Computed values

C$_{8}$H$_{6}$AgF$_{6}$N$_{4}$P (space group Fdd2); DFT-HSE06; calculated band gap E$_{g}$ 3.74 eV